r2SCAN+U gives Ba2Cu2VF12 (space group #2) a nearest neighbours (V–F) of 1.79 Å, a nearest neighbours (Cu–F) of 1.86 Å and a nearest neighbours (Ba–F) of 2.71 Å.

r2SCAN gives In5PAs2Sb2 (space group #44) (shear strain of +1.2% between the [100] and [001] directions) a mean distance to the nearest neighbour of 2.649 Å, a shortest distance from In to its first shell of neighbours of 2.573 Å and a longest distance from In to its first shell of neighbours of 2.828 Å.

r2SCAN gives LiPdAl2 (space group #225) a states at the Fermi level per eV per atom of its element (Pd 4d) of 0.11 and a states at the Fermi level per eV per atom of its element (Al 3p) of 0.30.

DD-r2SCANH gives Pb2HgS2Br2 (space group #12) a calculated band gap of 3.1 eV.

PBEsol gives CaZnSn (space group #186) (under an applied pressure of 1 GPa) a lowest optical phonon at the zone centre (negative if imaginary) of 92.00 cm⁻¹.

r2SCAN predicts that Ti4ZnC2S (space group P-6m2) has a resistivity times mean free path along worst axis of 67.2 ×10⁻¹⁶ Ω m².

PET-OMat-S (machine-learned potential) gives CdZnGeO4 (space group Imma) a volume of 12 Å³ per atom.

r2SCAN gives BaCu2GeS4 (space group #152) (remark: signs depend on the cell's orientation) an electrons' part of the Pockels coefficient (r11) of 0.17 pm/V and an electrons' part of the Pockels coefficient (r41) of 0.00 pm/V.